Computed values

* NiFe4Ti3O12 (space group P1): HSE06 hybrid DFT band gap by HSE06 1.40 eV
* CdCSe3 (space group R-3c): GGA-PBE formation energy 0.2 eV/atom
* CdCl2-type nickel chloride, biaxially strained by +1% in the (0001) plane: DFT-LDA net magnetic moment 0.7 μB/atom
* trigonal AlBP2 (space group P3m1, trigonal), biaxially strained by -0.5% in the (11-20) plane: GGA-PBE hole mass (harmonic mean over directions) 0.415 m_e, energy relative to the unstrained cell 0.697 meV/atom, mean in-plane stress, positive in tension -1.345 GPa
* orthorhombic KNbSiO5 (space group Imm2, orthorhombic): HSE06 hybrid DFT calculated band gap 4.1 eV
* rhombohedral K4CdSb2 (space group R-3m, rhombohedral): r2SCAN meta-GGA electronic permittivity 4.86
* hexagonal Au2PbSb (space group P-6m2, hexagonal): GGA-PBEsol ratio of the highest to the lowest resistivity by direction 1.63, phonon-limited resistivity at 300 K along the best direction 16.34 μΩ cm, resistivity at 300 K of a square wire 8 nm wide 29.7 μΩ cm, Drude lifetime of the electrons at 300 K 7.0 fs, plasma energy in PBEsol 6.08 eV, phonon-limited resistivity at 77 K by Ziman's formula 4.30 μΩ cm
* CsVO3 (space group Pbcm): r2SCAN+rVV10 density 4.13 g/cm³, cohesive energy 5.44 eV/atom
* monoclinic Na5Fe3O8 (space group C2/m, monoclinic): r2SCAN+U density 3.99 g/cm³
* trigonal Ca3CuCd5 (space group P-3m1, trigonal): GGA-PBEsol net magnetic moment 0.0 μB/atom
* tetragonal diplatinum silicide (space group I4/mmm, tetragonal), biaxially strained by -3% in the (001) plane: r2SCAN meta-GGA resistivity times mean free path, ρλ (in the basal plane) 13.22 10⁻¹⁶ Ω m², resistivity times mean free path, ρλ (along c) 6.514 10⁻¹⁶ Ω m², energy relative to the unstrained cell 34.93 meV/atom, mean in-plane stress, positive in tension -12.20 GPa
* monoclinic RuNiSi2 (space group P2_1, monoclinic), -2% biaxial strain in the (001) plane: PW91 calculated gap between filled and empty levels 0.000 eV
* rhombohedral Cr2V3Se6 (space group R-3, rhombohedral): r2SCAN meta-GGA formation energy -1.0 eV/atom
* K2PoI6 (space group P42/m): r2SCAN+rVV10 density 4.18 g/cm³, cohesive energy 2.33 eV/atom
* monoclinic Ca2YCuS4 (space group C2/m, monoclinic): r2SCAN meta-GGA density 3.45 g/cm³, energy above competing phases 38 meV/atom, cohesive energy 5.00 eV/atom
* tetragonal Al2SbAs (space group P-4m2, tetragonal): SevenNet-l3i5 (machine-learned potential) shear modulus (Hill average) 22.74 GPa, Young's modulus (Hill average) 60.38 GPa, elastic constant C11 88.66 GPa, elastic constant C12 35.65 GPa, elastic constant C13 47.68 GPa, elastic constant C33 87.25 GPa
* monoclinic calcium tantalum oxynitride (space group Cc, monoclinic): r2SCAN+rVV10 formation energy -2.7 eV/atom
* orthorhombic Ba6AlSi5 (space group Amm2, orthorhombic): r2SCAN meta-GGA root-mean-square Fermi velocity 3.46 10⁵ m/s
* 19H-silicon carbide, biaxially strained by +2.4% in the (0001) plane: r2SCAN meta-GGA hole mass (harmonic mean over directions) 0.503 m_e; vs observed: unstrained SiC (4H, P63mc): hole mass 1 m_e (density-of-states)
* SrInN (space group P4/nmm): GGA-PBEsol volume 20 Å³/atom
* orthorhombic gold(III) fluoride (space group Cmcm, orthorhombic): r2SCAN+rVV10 density 5.76 g/cm³, cohesive energy 2.54 eV/atom; vs observed: AuF3 (hexagonal, P6122): density 6.75 g/cm³ (298 K)
* antiperovskite La3AlN (space group Pm-3m): GGA-PBEsol density of states within about 0.4 eV of the Fermi level 0.585 states/eV per atom, shear modulus (Hill average) 45.34 GPa, Young's modulus (Hill average) 112.3 GPa, elastic constant C11 145.9 GPa, elastic constant C12 34.37 GPa, elastic constant C44 39.47 GPa
* monoclinic SnGeSe2 (space group P2_1/m, monoclinic), free-standing 2D crystal, number of layers: 1: GLLB-SC mean electron effective mass 0.20 m_e
* trigonal LiRhRuI6 (space group P312, trigonal), non-spin-polarized: r2SCAN+rVV10 formation energy -0.4 eV/atom